{"formula": "tetragonal PtCoTi2", "sg": "P4/mmm", "xc": "r2SCAN", "volume dependence of the magnetic moment, ∂ln m/∂ln V": 2.91, "bulk modulus B [GPa]": 171}
{"formula": "monoclinic ordered K0.5Rb1.5TlI3", "sg": "C2", "xc": "SOGGA", "E_form [eV per atom]": -1.3}
{"formula": "tetragonal ordered NiGa0.25Al0.75", "sg": "P4/mmm", "xc": "r2SCAN", "free-carrier plasma energy without interband screening [eV]": 7.06, "minimum unscreened ħω_p over polarizations [eV]": 6.82, "position of the lowest plasmon resonance [eV]": 18.04, "solar absorptivity of the opaque material [%]": 38, "visible light transmission (VLT) through a 10 nm film [%]": 41, "hyperbolic bandwidth [eV]": 0.00}
{"formula": "MoCuAl2", "sg": "P4/mmm", "case": "+2.4% biaxial strain in the (100) plane, other dimensions held", "xc": "LDA", "electronic DOS in a window of about ±0.2 eV centered on the Fermi energy [states/eV per atom]": 0.683, "⟨vF⟩ [10⁵ m/s]": 3.121, "energy relative to the unstrained structure [meV/atom]": 16.47, "average of the two in-plane principal stresses (tension taken as positive) [GPa]": 8.029}
{"formula": "monoclinic TlRbTeSe4", "sg": "Cm", "xc": "r²SCAN+rVV10", "E_hull [meV/atom]": 3, "cohesive energy of the solid [eV per atom]": 2.84, "density ρ [g/cm^3]": 5.71, "E_form (SOC) [eV per atom]": -0.465}
{"formula": "MnSb2O4", "sg": "P42/mbc", "xc": "r²SCAN+U", "net magnetization [μ_B/atom]": 0.0}
{"formula": "NbIrNiZn", "sg": "I-4m2", "xc": "PBEsol", "remark": "doubtful", "c-axis Drude plasma frequency [eV]": 1.413}
{"formula": "Hf3TiO8", "sg": "P-1", "xc": "r2SCAN", "frequency of the most intense Raman mode [cm⁻¹]": 139, "area % of the strongest Raman peak": 15, "scattering efficiency of the most intense Raman band [×10⁻⁹ per cm per sr]": 220, "differential Raman cross section per unit volume summed over all lines [×10⁻⁹ per cm per sr]": 1500, "average electronic contribution to the dielectric constant": 5.04}
{"formula": "CrGa2", "sg": "P4/mmm", "xc": "r2SCAN", "net magnetization [μ_B/atom]": 0.0}
{"formula": "AgAuCuVTe4", "sg": "P222", "xc": "r2SCAN", "cell parameter a [Å]": 5.998, "lattice constant b [Å]": 6.144, "cell length c [Å]": 6.405, "density ρ [g/cm^3]": 6.541, "average nearest-neighbor distance [Å]": 2.588}
{"formula": "KLi2SnF8", "sg": "P-1", "xc": "HSE06", "largest absolute integrated magnetization in any F atomic sphere [Bohr magnetons]": 0.48}
{"formula": "LaHfF7", "sg": "P21", "xc": "r2SCAN", "volume per atom [A^3/atom]": 17}
{"formula": "rhombohedral Ga2Cd3Se6", "sg": "R3", "xc": "r²SCAN+rVV10", "density ρ [g/cm^3]": 5.29, "ΔE vs. competing phases [meV/atom]": 50, "cohesive energy of the solid [eV per atom]": 3.07}
{"formula": "Pd2P2O7", "sg": "C2/c", "case": "at 600 K", "xc": "r2SCAN", "cutoff frequency for 50% of the phonon heat transport in 100 nm grains [cm⁻¹]": 57, "cutoff frequency for 90% of the phonon heat transport in 100 nm grains [cm⁻¹]": 203}
{"formula": "monoclinic Sn3Ru7", "sg": "C2/m", "xc": "PBEsol", "electronic DOS in a window of about ±0.2 eV centered on the Fermi energy [states/eV per atom]": 1.125}
{"formula": "trigonal SnGaBaH", "sg": "P3m1", "case": "hydrogen vacancy", "xc": "r²SCAN with HSE06 band edges", "zero-phonon transition energy for electron capture by the q = +1 defect [eV]": 0.46, "structural relaxation energy after a defect of charge +1 captures an electron [eV]": 0.25, "mean phonon energy ħω for electron capture at q = +1 [meV]": 22, "lower bound on the electron–phonon coupling strength (Huang–Rhys S) for electron capture at defect charge +1": 11.1, "classical electron capture barrier for charge state +1 [eV]": 0.04}
{"formula": "2H-niobium disulfide", "sg": "P6_3/mmc", "case": "Nb 3d level, reference: niobium, in space group 229", "xc": "r2SCAN", "initial-state BE shift [eV]": 1.12}
{"formula": "tetragonal V4Ba2KSi2N11", "sg": "P4bm", "xc": "r2SCAN", "E_form [eV per atom]": -1.1}
{"formula": "tetragonal CrPdTeO6", "sg": "P4_2nm", "xc": "r2SCAN", "volume dependence of the magnetic moment, ∂ln m/∂ln V": 0.18, "bulk modulus B [GPa]": 207}
{"formula": "rhombohedral Pu3UTl4Te8", "sg": "R-3m", "xc": "r²SCAN+rVV10", "calculated Eg [eV]": 0.1}
{"formula": "monoclinic NbTaSnSO5", "sg": "Cm", "xc": "PBEsol", "volume per atom [A^3/atom]": 16}
{"formula": "rock salt lead selenide", "case": "erbium incorporated on the lead sublattice, in the growth that favours it most", "xc": "r²SCAN+rVV10 with HSE06 band edges", "remark": "further charges may be stable", "defect formation energy of the +1 charge state for EF at the valence band edge [eV]": -0.53, "defect formation energy of the 0 charge state for EF at the valence band edge [eV]": 0.19}
{"formula": "triclinic C16H30Si2", "sg": "P-1", "xc": "HSE06+D3(BJ)", "calculated direct gap Eg,dir [eV]": 5.040, "hole effective mass mh* harmonically averaged over directions [m₀]": 3.406}
{"formula": "hexagonal SnTi4CdC2", "sg": "P-6m2", "xc": "rev-vdW-DF2", "electronic DOS in a window of about ±0.2 eV centered on the Fermi energy [states/eV per atom]": 0.424}
{"formula": "monoclinic C12H22N2O3S", "sg": "Pc", "xc": "HSE06", "calculated Eg [eV]": 4.6}
{"formula": "monoclinic PmNdLi2Se4", "sg": "P2/m", "xc": "r2SCAN", "effective hole mass mh along the reciprocal axis a* [m₀]": 0.34, "hole effective mass along the b axis [m₀]": 1.9, "hole effective mass along the c axis [m₀]": 1.9}
{"formula": "monoclinic RuHfCa2O6", "sg": "P2_1/c", "xc": "r2SCAN", "N(EF) including spin-orbit coupling [per eV per atom]": 0.09, "cohesive energy with SOC [eV per atom]": 6.17}
{"formula": "orthorhombic CdNa2Br4", "sg": "Cmmm", "xc": "r²SCAN+rVV10", "E_form [eV per atom]": -1.5}
{"formula": "monoclinic ZnCa5O6", "sg": "C2/m", "case": "lithium incorporated on the calcium sublattice, site 4g at 0 0.34 0", "xc": "r²SCAN with HSE06 band edges", "(0/−) level relative to the valence band maximum [eV]": 0.96, "(0/−) level's depth below the conduction band minimum [eV]": 4.18}
{"formula": "GaN/Al0.4375Ga0.5625N on AlN(0001)", "xc": "HSE06 + spin-orbit coupling", "remark": "this method failed a lab check: barrier for holes", "valence band offset of the first layer with respect to the second layer [eV]": 0.416}
{"formula": "monoclinic Nb2PdO6", "sg": "C2/c", "xc": "r2SCAN", "VB1–VB2 splitting [eV]": 0.00}
{"formula": "MoGeSi", "sg": "P4/nmm", "xc": "r2SCAN", "E_form [eV per atom]": -0.3}